orthorhombic Ag1 Al1 Cd2 S4 (space group Pmn2_1, orthorhombic), against: CdS | DD-RSH-CAM | calculated band gap by DD-RSH-CAM 3.31 eV
hexagonal Ba1 Ge1 O9 Si3 (space group P-6c2, hexagonal) | DD-RSH-CAM | calculated band gap by DD-RSH-CAM 8.49 eV